tetragonal PuSe2 (plutonium diselenide) in P4/nmm by r²SCAN -> interband ε2 at 3 eV 4.4, interband ε2 at 5 eV 7.8
monoclinic Mg4Ag3Ga4 in C2/m by r²SCAN -> interband ε2 at 0.5 eV 92, interband ε2 at 0.75 eV 48, interband ε2 at 1 eV 29, interband ε2 at 1.25 eV 27, interband ε2 at 1.5 eV 34, interband ε2 at 2 eV 25
Ru3Rh in Pmm2 by r²SCAN -> interband ε2 at 0.5 eV 115, interband ε2 at 0.75 eV 66, interband ε2 at 1 eV 55, interband ε2 at 1.25 eV 48, interband ε2 at 1.5 eV 50, interband ε2 at 2 eV 56
tetragonal HfCuSiP in P4/nmm by r²SCAN -> interband ε2 at 0.5 eV 29, interband ε2 at 0.75 eV 32, interband ε2 at 1 eV 26, interband ε2 at 1.25 eV 20, interband ε2 at 1.5 eV 19, interband ε2 at 2 eV 17
MgPt2 in I41/amd by r²SCAN -> interband ε2 at 0.5 eV 87, interband ε2 at 0.75 eV 62, interband ε2 at 1 eV 52, interband ε2 at 1.25 eV 44, interband ε2 at 1.5 eV 32, interband ε2 at 2 eV 21
orthorhombic BaSrSi2 in Pmc21 by r²SCAN -> interband ε2 at 0.5 eV 9.9, interband ε2 at 0.75 eV 11, interband ε2 at 1 eV 15, interband ε2 at 1.25 eV 10, interband ε2 at 1.5 eV 7.5, interband ε2 at 2 eV 14
Y2Au in Pnma by r²SCAN -> interband ε2 at 3 eV 9.1, interband ε2 at 5 eV 5.7
orthorhombic MgPt2P in Pnma by r²SCAN -> interband ε2 at 0.5 eV 43, interband ε2 at 0.75 eV 25, interband ε2 at 1 eV 26, interband ε2 at 1.25 eV 23, interband ε2 at 1.5 eV 18, interband ε2 at 2 eV 11
cubic HfMn4Sn in F-43m by r²SCAN -> interband ε2 at 0.5 eV 72, interband ε2 at 0.75 eV 46, interband ε2 at 1 eV 46, interband ε2 at 1.25 eV 33, interband ε2 at 1.5 eV 30, interband ε2 at 2 eV 26
tetragonal Sr2Ir4Ga3Sn in P-4m2 by r²SCAN -> interband ε2 at 0.5 eV 43, interband ε2 at 0.75 eV 30, interband ε2 at 1 eV 28, interband ε2 at 1.25 eV 26, interband ε2 at 1.5 eV 27, interband ε2 at 2 eV 23
tetragonal Y2TiIr4Ge3 in P-4m2 by r²SCAN -> interband ε2 at 0.5 eV 58, interband ε2 at 0.75 eV 28, interband ε2 at 1 eV 24, interband ε2 at 1.25 eV 20, interband ε2 at 1.5 eV 13, interband ε2 at 2 eV 15
rhombohedral SrAu6Ga in R-3m by r²SCAN -> interband ε2 at 3 eV 7.8, interband ε2 at 5 eV 4.6
orthorhombic Ca3Pd2Au9 in Immm by r²SCAN -> interband ε2 at 3 eV 9.6, interband ε2 at 5 eV 4.9
Rh3Sn in I4/mmm by r²SCAN -> interband ε2 at 3 eV 16, interband ε2 at 5 eV 5.8
rhombohedral NaTl2Rh3O8 in R3m by r²SCAN -> interband ε2 at 0.5 eV 19, interband ε2 at 0.75 eV 19, interband ε2 at 1 eV 12, interband ε2 at 1.25 eV 4.9, interband ε2 at 1.5 eV 4.3, interband ε2 at 2 eV 2.2
tetragonal Ta5Mo4Co in P4/mmm by r²SCAN -> interband ε2 at 3 eV 19, interband ε2 at 5 eV 17